calcium zirconium hexafluoride (P4_2/m, tetragonal); an optimally tuned hybrid (PBE-based); tuned fraction of short-range exact exchange 42.6 %; spread of the WF selected for tuning 0.59 Å²
Cs2Hg3Se4 (Ibam, orthorhombic); an optimally tuned hybrid (PBE-based); tuned fraction of short-range exact exchange 28.4 %; spread of the WF selected for tuning 4.57 Å²
defect chalcopyrite CdAl2Te4 (I-4, tetragonal); an optimally tuned hybrid (PBE-based); tuned fraction of short-range exact exchange 34.5 %; spread of the WF selected for tuning 3.46 Å²
Hf2SnO6 (Pca2_1, orthorhombic); an optimally tuned hybrid (PBE-based); tuned fraction of short-range exact exchange 27.2 %; spread of the WF selected for tuning 0.97 Å²